DFT results

CaFHO (#160), -0.8% biaxial strain in the (0001) plane
functional: SevenNet-l3i5 (machine-learned potential)
lowest Γ-point phonon frequency excluding acoustic modes (imaginary reported as negative): 230.0 cm⁻¹

AsBaSb (#156)
functional: optB88-vdW
lowest Γ-point phonon frequency excluding acoustic modes (imaginary reported as negative): 76.00 cm⁻¹

GaMnSi (#139), -2% biaxial strain in the (001) plane
functional: DFT-PBEsol
lowest Γ-point phonon frequency excluding acoustic modes (imaginary reported as negative): 85.90 cm⁻¹

stannite CdCu2SiTe4, +3% biaxial strain in the (110) plane
functional: DFT-PBEsol
lowest Γ-point phonon frequency excluding acoustic modes (imaginary reported as negative): 44.48 cm⁻¹

AsSI (arsenic sulfoiodide) (#11)
functional: HSE06+D3
lowest Γ-point phonon frequency excluding acoustic modes (imaginary reported as negative): -78.68 cm⁻¹

AlCl3 (aluminum chloride) (#148), at 6 GPa
functional: DFT (LDA)
lowest Γ-point phonon frequency excluding acoustic modes (imaginary reported as negative): 142.7 cm⁻¹

Ag3AlIn2Te6 (C2)
functional: DFT-PBEsol
lowest Γ-point phonon frequency excluding acoustic modes (imaginary reported as negative): 31.10 cm⁻¹

B4 magnesium selenide, +1% biaxial strain in the (0001) plane
functional: r2SCAN+D3(BJ)-ATM
lowest Γ-point phonon frequency excluding acoustic modes (imaginary reported as negative): 61.30 cm⁻¹
average high-frequency dielectric constant: 4.240
orientationally averaged refractive index in the long-wavelength limit: 2.059
extraordinary minus ordinary refractive index: 0.025
experimental value: unstrained MgSe (phase not stated): refractive index = 2.44 (at 589 nm); unstrained MgSe (rock-salt, Fm-3m): electronic permittivity = 5.95

Ge7Si4Sn (#156)
functional: DFT-PBEsol
lowest Γ-point phonon frequency excluding acoustic modes (imaginary reported as negative): 39.27 cm⁻¹

As2CdSn2 (#166), +4.5% shear strain between [11-20] and [1-100]
functional: DFT (LDA)
lowest Γ-point phonon frequency excluding acoustic modes (imaginary reported as negative): 57.84 cm⁻¹

wolframite-type gallium tantalate, +2.4% biaxial strain in the (001) plane
functional: MACE-MPA-0+D3(BJ) (machine-learned potential)
lowest Γ-point phonon frequency excluding acoustic modes (imaginary reported as negative): 98.31 cm⁻¹

Ba2S2Se2Zr (#139)
functional: PET-OMat-S (machine-learned potential)
lowest Γ-point phonon frequency excluding acoustic modes (imaginary reported as negative): 51.35 cm⁻¹
lattice thermal conductivity at 300 K, averaged over x, y and z: 1.558 W/(m·K)
κL (⊥ c, 300 K): 1.896 W/(m·K)
phonon thermal conductivity along the c-axis at 300 K: 0.883 W/(m·K)
mean κ_lat of the monoisotopic crystal at T = 300 K: 1.569 W/(m·K)

PdSbSr (#187), +3% uniaxial strain along [1-100]
functional: DFT-PBEsol
lowest Γ-point phonon frequency excluding acoustic modes (imaginary reported as negative): 90.71 cm⁻¹

Mg3S3Se2Zn2 (#160), at 2 GPa
functional: DFT-r2SCAN
lowest Γ-point phonon frequency excluding acoustic modes (imaginary reported as negative): 33.71 cm⁻¹
average high-frequency dielectric constant: 4.690
orientationally averaged refractive index in the long-wavelength limit: 2.166
extraordinary minus ordinary refractive index: -0.064

CrRu2Zn (#225), at 10 GPa
functional: HISS
lowest Γ-point phonon frequency excluding acoustic modes (imaginary reported as negative): 177.8 cm⁻¹

CoPd5Si3 (#119)
functional: DFT-r2SCAN
lowest Γ-point phonon frequency excluding acoustic modes (imaginary reported as negative): 84.60 cm⁻¹